* Ti2Mo4Si5 [Ibam, no. 72]: r2SCAN meta-GGA intraband plasma frequency 2.52 eV, RMS Fermi velocity 2.60 ×10⁵ m/s, ρλ 22.0 ×10⁻¹⁶ Ω m², ωp,min 1.68 eV, maximum plasma frequency 3.50 eV, product of resistivity and electron mean free path along the most favourable axis 12.7 ×10⁻¹⁶ Ω m²
* Ba3In2Sn7 [R-3m, no. 166]: r2SCAN meta-GGA intraband plasma frequency 3.20 eV, RMS Fermi velocity 5.29 ×10⁵ m/s, ρλ 28.2 ×10⁻¹⁶ Ω m², ωp,min 3.13 eV, maximum plasma frequency 3.32 eV, product of resistivity and electron mean free path along the most favourable axis 28.0 ×10⁻¹⁶ Ω m²